First-principles data

Measurements on MoFeSr2O6 (I4/m) find a density of 5714 kg/m³ (tetragonal double perovskite). We ran GGA-PBE on tetragonal MoFeSr2O6 (space group I4/m) and found that its density is 5.59 g/cm³, its E$_{compound}$ − E$_{competing}$ phases is 54 meV atom⁻¹, its atomization energy per atom is 5.61 eV per atom and its N(E$_{F}$) is 0.19 per eV per atom.
We ran r2SCAN+rVV10 on LaK$_{2}$CsCl$_{6}$ (space group Fm$\bar{3}$m, no. 225) and found that its density is 2.20 g/cm³, its E$_{compound}$ − E$_{competing}$ phases is 248 meV atom⁻¹ and its atomization energy per atom is 3.79 eV per atom.